crystal, symmetry, system, method, result
Ca2Ni3CuSnSi, No. 156, -, r2SCAN meta-GGA, "C33 98.43 GPa; C44 19.19 GPa; νH 0.283; polycrystalline longitudinal sound velocity 4.833 km/s; speed of sound (shear waves, polycrystal) 2.659 km/s; Debye characteristic temperature from elastic data 333.2 K"
Tl3ClBr2, No. 164, -, r2SCAN meta-GGA, "C33 23.34 GPa; C44 13.37 GPa; νH 0.354; polycrystalline longitudinal sound velocity 2.157 km/s; speed of sound (shear waves, polycrystal) 1.025 km/s; Debye characteristic temperature from elastic data 104.0 K"
In2GaBP4, No. 121, on the lattice of In2GaBAs4, r2SCAN meta-GGA, "C33 105.1 GPa; C44 53.04 GPa; νH 0.153; polycrystalline longitudinal sound velocity 5.252 km/s; speed of sound (shear waves, polycrystal) 3.361 km/s; Debye characteristic temperature from elastic data 387.9 K"
BaB6, No. 221, -, B3LYP, C33 380 GPa; C44 110 GPa; C66 110 GPa